DFT results

Within DFT (r2SCAN), LaNiIn (space group C2/m) is found to have a unscreened plasma energy of free electrons of 3.07 eV, a least unscreened plasma energy over polarisations of 2.73 eV, a lowest plasmon of 12.08 eV, a sunlight absorbed by an opaque piece of 45 %, a daylight through a 10 nm film of 25 % and a width of hyperbolic range of 0.00 eV.
monoclinic intermetallic SrLaIr (space group P2₁/m, no. 11) was studied in DFT (r2SCAN), where its unscreened plasma energy of free electrons equals 2.38 eV, its least unscreened plasma energy over polarisations equals 1.86 eV, its lowest plasmon equals 10.70 eV, its sunlight absorbed by an opaque piece equals 49 %, its daylight through a 10 nm film equals 41 % and its width of hyperbolic range equals 0.00 eV.
orthorhombic intermetallic ZrRh₆Zn₅ (space group Cmmm, no. 65) was studied in DFT (r2SCAN), where its unscreened plasma energy of free electrons equals 4.67 eV, its least unscreened plasma energy over polarisations equals 4.23 eV, its lowest plasmon equals 13.75 eV, its sunlight absorbed by an opaque piece equals 42 %, its daylight through a 10 nm film equals 25 % and its width of hyperbolic range equals 0.00 eV.
tetragonal intermetallic LaNiPtGa₂ (space group P4/nmm, no. 129) was studied in DFT (r2SCAN), where its unscreened plasma energy of free electrons equals 4.24 eV, its least unscreened plasma energy over polarisations equals 2.66 eV, its lowest plasmon equals 13.45 eV, its plasmonic quality −ε1/ε2 at 633 nm equals 0.41, its sunlight absorbed by an opaque piece equals 38 % and its daylight through a 10 nm film equals 32 %.
MgNiIr2 (space group Cm) was studied in DFT (r2SCAN), where its unscreened plasma energy of free electrons equals 4.46 eV, its least unscreened plasma energy over polarisations equals 3.32 eV, its plasmonic quality −ε1/ε2 at 633 nm equals 0.24, its sunlight absorbed by an opaque piece equals 34 %, its daylight through a 10 nm film equals 18 % and its width of hyperbolic range equals 0.00 eV.
tetragonal GaZrSe (gallium zirconium selenide) (space group I4/mmm, no. 139) was studied in DFT (r2SCAN), where its unscreened plasma energy of free electrons equals 4.52 eV, its least unscreened plasma energy over polarisations equals 2.39 eV, its lowest plasmon equals 18.59 eV, its sunlight absorbed by an opaque piece equals 52 %, its daylight through a 10 nm film equals 31 % and its width of hyperbolic range equals 0.32 eV.
Within DFT (r2SCAN), PdAg (space group Pmmn) is found to have a unscreened plasma energy of free electrons of 5.70 eV, a least unscreened plasma energy over polarisations of 5.61 eV, a plasmonic quality −ε1/ε2 at 633 nm of 0.34, a sunlight absorbed by an opaque piece of 37 %, a daylight through a 10 nm film of 27 % and a width of hyperbolic range of 0.00 eV.
Within DFT (r2SCAN), orthorhombic Hf₃AsN (space group Cmcm, no. 63) is found to have a unscreened plasma energy of free electrons of 3.22 eV, a least unscreened plasma energy over polarisations of 2.38 eV, a lowest plasmon of 20.55 eV, a plasmonic quality −ε1/ε2 at 633 nm of 0.05, a sunlight absorbed by an opaque piece of 44 % and a daylight through a 10 nm film of 25 %.
tetragonal Sc₂ZrInN (scandium zirconium indium nitride) (space group P4/mmm, no. 123) was studied in DFT (r2SCAN), where its unscreened plasma energy of free electrons equals 3.61 eV, its least unscreened plasma energy over polarisations equals 3.44 eV, its lowest plasmon equals 8.21 eV, its sunlight absorbed by an opaque piece equals 52 %, its daylight through a 10 nm film equals 18 % and its width of hyperbolic range equals 0.00 eV.
Within DFT (r2SCAN), monoclinic Ba₂Pd₆GaSi (barium palladium gallium silicide) (space group C2/m, no. 12) is found to have a unscreened plasma energy of free electrons of 3.02 eV, a least unscreened plasma energy over polarisations of 2.68 eV, a sunlight absorbed by an opaque piece of 48 %, a daylight through a 10 nm film of 25 %, a width of hyperbolic range of 0.00 eV and a mean interband ε2 from 800 to 2500 nm of 24.
Within DFT (r2SCAN), orthorhombic intermetallic Zr₂RhAl (space group Amm2, no. 38) is found to have a unscreened plasma energy of free electrons of 3.36 eV, a least unscreened plasma energy over polarisations of 2.64 eV, a lowest plasmon of 14.46 eV, a plasmonic quality −ε1/ε2 at 633 nm of 0.24, a sunlight absorbed by an opaque piece of 39 % and a daylight through a 10 nm film of 23 %.
Within DFT (r2SCAN), orthorhombic intermetallic ScRhAl (space group Pnma, no. 62) is found to have a unscreened plasma energy of free electrons of 3.65 eV, a least unscreened plasma energy over polarisations of 2.06 eV, a lowest plasmon of 15.04 eV, a sunlight absorbed by an opaque piece of 40 %, a daylight through a 10 nm film of 23 % and a width of hyperbolic range of 0.00 eV.
Within DFT (r2SCAN), orthorhombic intermetallic YRh₂Zn₁₀ (space group Fmmm, no. 69) is found to have a unscreened plasma energy of free electrons of 5.12 eV, a least unscreened plasma energy over polarisations of 4.82 eV, a lowest plasmon of 12.77 eV, a plasmonic quality −ε1/ε2 at 633 nm of 0.66, a sunlight absorbed by an opaque piece of 29 % and a daylight through a 10 nm film of 27 %.
tetragonal intermetallic La₂Pd₃CuSn₄ (space group P-4m2, no. 115) was studied in DFT (r2SCAN), where its unscreened plasma energy of free electrons equals 4.80 eV, its least unscreened plasma energy over polarisations equals 4.00 eV, its lowest plasmon equals 12.49 eV, its plasmonic quality −ε1/ε2 at 633 nm equals 0.28, its sunlight absorbed by an opaque piece equals 43 % and its daylight through a 10 nm film equals 37 %.
cubic intermetallic Hf₂CoCu (space group Fm-3m, no. 225) was studied in DFT (r2SCAN), where its unscreened plasma energy of free electrons equals 4.41 eV, its lowest plasmon equals 15.49 eV, its sunlight absorbed by an opaque piece equals 46 %, its daylight through a 10 nm film equals 31 % and its mean interband ε2 from 800 to 2500 nm equals 30.
Within DFT (r2SCAN), Sc2PdAu (space group P4/mmm) is found to have a unscreened plasma energy of free electrons of 6.20 eV, a least unscreened plasma energy over polarisations of 6.14 eV, a lowest plasmon of 11.37 eV, a plasmonic quality −ε1/ε2 at 633 nm of 0.82, a sunlight absorbed by an opaque piece of 38 % and a daylight through a 10 nm film of 61 %.